LDA run on Ba₂PSbTe₆ (Fm3̄m, cubic) finished: cell volume (40 atoms) = 1330 Å³
EAM (force field) run on AgCuAl₃ (P3̄m1, trigonal) finished: volume of the unit cell = 174.5 Å³, number of formula units Z = 2, volume per atom = 17.45 Å³
r2SCAN run on AgCu₂SbTe₄ (I4̄2m, tetragonal) finished: unit cell volume = 472.8 Å³, number of formula units Z = 2
r2SCAN run on Tl₂Te₂O₇ (Imma, orthorhombic) finished: unit cell volume (44 atoms) = 645.5 Å³